Simulation summary

At the DFT-PBEsol level, Al6Cu2NiPt (Cm) shows a lowest optical phonon at the zone centre (negative if imaginary) of 105.4 cm⁻¹. According to DFT-PBEsol, baddeleyite-type NOTa (+0.8% (010) biaxial strain) has a lowest optical phonon at the zone centre (negative if imaginary) of 128.8 cm⁻¹, a mean electronic relative permittivity of 8.852 and a long-wavelength refractive index (mean over directions) of 2.975. At the hybrid DFT (HSE06) level, BeHgMgS3 (Imm2) (-4.5% (001) biaxial strain) shows a lowest optical phonon at the zone centre (negative if imaginary) of 32.17 cm⁻¹. According to DFT-PBEsol, ordered Sr2Mg0.5Cd0.5PAs (Pm) has a lowest optical phonon at the zone centre (negative if imaginary) of 52.62 cm⁻¹. According to DFT (r2SCAN), TaMoRu4Pt2 (I4/mmm) has a lowest optical phonon at the zone centre (negative if imaginary) of -60.22 cm⁻¹. At the hybrid DFT (HSE06) level, TiAl3-type InPd3 (+2% (110) biaxial strain) shows a lowest optical phonon at the zone centre (negative if imaginary) of 124.9 cm⁻¹. According to MACE-MPA-0 (machine-learned potential), Ni3Pt4Ru (I4/mmm) has a lowest optical phonon at the zone centre (negative if imaginary) of 80.59 cm⁻¹. According to DFT-PBEsol, ordered ZnS0.2Se0.6Te0.2 (Imm2) has a lowest optical phonon at the zone centre (negative if imaginary) of 46.23 cm⁻¹.